Computed values

Formula & Symmetry & System & Theory & Remark & Result \\
\hline
zinc-blende InSb & F$\bar{4}$3m & electrons in the conduction band & r2SCAN+SOC & The undoped crystal's own electrons and holes change the coefficient by 10 μV/K or more up to 10¹⁸ per cm³ at 600 K and up to 10¹⁹ at 900 K, and the second set's often at heavier doping and lower temperature too. Those values hang on the gap, and on giving electrons and holes the same relaxation time. r2SCAN can close a real gap. HSE06 gives these bands a gap of 0.12 eV & maximum S²σ/τ at 300 K 0.78 ×10¹⁰ W/(m K² s); maximum S²σ/τ at 600 K 9.4 ×10¹⁰ W/(m K² s); maximum S²σ/τ at 900 K 30 ×10¹⁰ W/(m K² s) \\
Ca1 O6 V2 & C2/m & lanthanum on the calcium site & r2SCAN with HSE06 band edges & - & E$_{ZPL}$ (hole capture, initial charge 0) 3.45 eV; structural relaxation energy after a defect of charge 0 captures a hole 0.36 eV; peak emission energy E$_{em}$ for hole capture at charge 0 (if radiative) 3.10 eV; emission linewidth at 300 K for hole capture by the 0 charge state 0.32 eV \\